Computed values

Calculations on CrICl (space group Pmmn) with r2SCAN+rVV10 yield a density of 4.09 g/cm³, an energy above competing phases of 46 meV/atom and a cohesive energy of 3.15 eV/atom.
Calculations on half-Heusler ScPtSb with PBE yield a net moment of 0.00 μB/atom.
Calculations on LiSiS (space group P-3m1) with r2SCAN+rVV10 yield an energy of formation of -0.91 eV/atom.
With r2SCAN, we obtain for Li2Ag7Al3 (space group I4/mmm) a volume of 15.9 Å³/atom.
With PBEsol, we obtain for Li3As (space group Fm-3m) (in the unit cell of Li3Sb) a hole mass (harmonic mean over directions) of 0.356 m_e.
With r2SCAN+rVV10, we obtain for CaZnPCl (space group P63mc) a density of 3.21 g/cm³, an energy above competing phases of 106 meV/atom and a cohesive energy of 3.66 eV/atom.
Calculations on a 2D sheet of ordered Sn0.5Ge0.5Se (space group P21/m) (2 ML) with rev-vdW-DF2 (remark: doubtful) yield a cleavage energy of 0.43 J/m2.
With VASP (PBEsol with hybrid band edges), we obtain for BAs, doped with 10^19.2 cm⁻³ Be, grown at 900 °C with anion share 0.8 a log10 of the holes per cm³ of 19.20, an acceptor level of 0.0474 eV, a log10 of the solubility per cm³ of 19.22 and a supersaturation of -0.0101 eV.
With PET-OMAD-S (machine-learned potential), we obtain for β-Sn (space group I41/amd) ((001) biaxial strain, ε = -1.6%) an energy relative to the unstrained cell of 5.142 meV/atom and a mean in-plane stress, positive in tension of -2.036 GPa.
With CHGNet 0.3.0+D3(BJ) (machine-learned potential), we obtain for LiI (space group Fm-3m) (+1.5% biaxial strain in the (001) plane, other dimensions held) an energy relative to the unstrained cell of 1.532 meV/atom and a mean in-plane stress, positive in tension of 0.597 GPa.
With r2SCAN, we obtain for GaSiP (space group P3m1) a volume of 20.2 Å³/atom.
Calculations on ordered InP0.75As0.25 (space group P-43m) with PET-OMAD-S (machine-learned potential) yield a volume of 26.1 Å³/atom.